Calculated properties

* rhombohedral B13C2(0001) with a hexagonal Hf3Al3C5(0001) overlayer: r²SCAN+rVV10 work of separation 3.70 J/m², shortest distance across 1.46 Å, contact potential -1.58 eV
* Sc6Ni2Sn in Immm: DFT (r2SCAN) reflectance (450 nm) 48 %, reflectance (550 nm) 49 %, reflectance (633 nm) 53 %, reflectance (650 nm) 53 %
* Np2YNa3Se6 in No. 12: r²SCAN+rVV10 energy above hull 1 meV/atom, cohesive energy 4.63 eV/atom, density 5.85 g/cm³, formation energy with spin-orbit coupling -1.756 eV/atom
* Tl2CsAsCl6 in No. 148: r²SCAN+rVV10 energy above hull 87 meV/atom, cohesive energy 2.91 eV/atom, density 4.21 g/cm³, formation energy with spin-orbit coupling -1.235 eV/atom
* NiPt2 in No. 63: BLYP magnetic moment 0.4 μB/atom
* PtPd5Zr2Sc4 in No. 12: PET-OMat-S (machine-learned potential) bulk modulus 116 GPa
* ZrPt11S24 in No. 148: r²SCAN+rVV10 formation energy -0.5 eV/atom
* PaBiO4 in No. 141: r²SCAN shifted to the HSE06 gap onset of direct absorption at 1 per μm 3.70 eV, calculated onset above band gap 0.25 eV, onset of direct absorption at 10 per μm 3.97 eV, direct absorption at 589 nm 0.00 per μm, efficiency of an ideal solar cell 0.5 μm thick by direct absorption 0.5 %
* BaSrAg2Te2F2 in P4mm: DFT (r2SCAN) strongest infrared line 251 cm-1, strongest infrared line's intensity 688 km/mol, total infrared intensity 1872 km/mol, highest polar longitudinal frequency 326 cm-1
* NiCoCr16 in No. 12: BEEF-vdW density of states within about 0.4 eV of the Fermi level 1.131 states/eV per atom, spin polarisation near the Fermi level 2.04 %, largest spin moment on one atom 1.322 μB
* Ru4Hf3Sc in No. 47: DFT (r2SCAN) volume 17 Å³/atom
* In3Au4Ba in No. 123: DFT (r2SCAN) colour CIELAB (L*) 89, colour CIELAB (a*) 1, colour CIELAB (b*) 0.00, colour CIELAB (C*) 1
* C16H20Cl2CuN8O6 in No. 2: hybrid DFT (HSE06) sizes of the largest moments within atomic spheres (Cu) 0.70 μB
* Cu2AgAl in No. 99: DFT (PBEsol) resistivity at 300 K 6 μΩ cm
* Rh(001) on LiTaO3(10−10) (lithium niobate structure): r²SCAN+rVV10 with HSE06 band edges electron barrier 1.79 eV
* Sc4C2F3 in P-3m1: r²SCAN+rVV10 colour CIELAB (L*) 57, colour CIELAB (a*) -4, colour CIELAB (b*) 2, colour CIELAB (C*) 5